compound; symmetry; functional; ΔH_f [eV/atom]
ScHfRh2; P4/mmm; DFT (r2SCAN); -0.99
AmCo2; I41/amd; DFT (r2SCAN); 0.03
PaFeAl2; Cmcm; DFT (r2SCAN); -0.33
Nb4WSe10; R3m; r2SCAN+rVV10; -0.91